{"formula": "BPO4", "sg": "Pc", "xc": "PBE0", "total magnetic moment [μB/formula unit]": 0.00}
{"formula": "AuInSe2", "sg": "R-3m", "xc": "r2SCAN", "magnetic moment [μB/formula unit]": 0.00}
{"formula": "YMn2Ge2", "sg": "I4/mmm", "xc": "PBEsol", "remark": "other calculations of this phase find no net moment", "magnetic moment [μB/formula unit]": 3.80}
{"formula": "KMn2F5", "sg": "Cmmm", "xc": "r2SCAN+U", "net moment [μB/formula unit]": 0.00}